Simulation summary

r2SCAN with HSE06 band edges run on Er₃CuSnS₇ (P6₃), zirconium substitutional on erbium, under the most favorable growth conditions for the defect finished: defect formation energy at mid-gap = 0.68 eV
r²SCAN run on Cs₈KYZr₃Sb₈ (C2) finished: cell volume per atom = 47.4 A^3/atom
r2SCAN with HSE06 band edges run on kappa-alumina, hydrogen interstitial, under the most favorable growth conditions for the defect finished: defect formation energy at mid-gap = 1.16 eV
r²SCAN run on Pd5Pt5In2 (C2/m) finished: Bader partial charge averaged over Pd sites = -0.09 e, Bader partial charge averaged over Pt sites = -0.31 e, Bader partial charge averaged over In sites = 1.00 e
r²SCAN run on Ca₃TaN₃ (Cmcm), evaluated at temperature T = 300 K finished: 50% quantile of the κL-weighted phonon frequency distribution = 58 cm⁻¹, 90% quantile of the κL-weighted phonon frequency distribution = 191 cm⁻¹
PET-MAD-S 1.6 (machine-learned potential) run on TiNiGe (P6̄2m), (101̄0)-plane biaxial strain: +0.8% finished: cell volume per atom = 13.8 A^3/atom
r2SCAN+rVV10 run on KAgZn₃S₄ (Cm) finished: heat of formation = -0.90 eV/atom
r²SCAN run on PdSn (P6₃/mmc) finished: bare intraband plasma frequency ħω_p = 7.36 eV, minimum Drude plasma frequency over polarization directions = 5.98 eV, position of the lowest plasmon resonance = 13.62 eV, plasmonic figure of merit −ε′/ε″ at 633 nm = 0.60, total solar absorptance of an opaque surface = 29 %
AFQMC on cohesion (with the RPA's size correction) run on LiYTeS (R3m) finished: auxiliary-field QMC cohesive energy E_coh = 4.67 eV/atom, ratio of the correlation contribution to the total cohesive energy = 30 %
derived from Berry phases for the Born charges (r2SCAN+U) run on Ba2VWO6 (Fm-3m) finished: largest principal Born effective charge of W = 8.51 e
r²SCAN run on BaSi₆N₈ (Imm2) (remark: signs depend on the cell's orientation) finished: d33 (SHG) = -5.11 pm/V, d32 (SHG) = 0.77 pm/V, d31 (SHG) = 0.67 pm/V
DD-RSH-CAM run on K2NiF4-type Ba₂ZrS₄, potassium substitutional on barium (remark: The perfect crystal gains by a distortion that a defect or a carrier set off in another calculation, so it is probably unstable at 0 K, and these numbers are for the undistorted form) finished: (+1/-1) defect level above the top of the valence band = 0.93 eV, (+1/-1) defect level below the bottom of the conduction band = 0.79 eV
r2SCAN+rVV10 run on BaZnOTe (P6₃mc) finished: 11 component of the elastic stiffness tensor in Voigt notation = 91.6 GPa, 12 component of the elastic stiffness tensor in Voigt notation = 46.7 GPa, 13 component of the elastic stiffness tensor in Voigt notation = 27.9 GPa, 33 component of the elastic stiffness tensor in Voigt notation = 74.0 GPa, 44 component of the elastic stiffness tensor in Voigt notation = 25.1 GPa
r2SCANh run on ordered Hg₀.₁₂₅Cd₀.₈₇₅SiAs₀.₅P₁.₅ (P1) finished: cell volume per atom = 21.8 A^3/atom
GGA-PBEsol run on Re₃TcC₂ (Pmn2₁) finished: cell volume per atom = 11.3 A^3/atom
r2SCAN with HSE06 band edges run on Fe deposited on amorphous HfO₂ (remark: a learned potential made the glass; doubtful) finished: Schottky barrier height for holes = 3.716 eV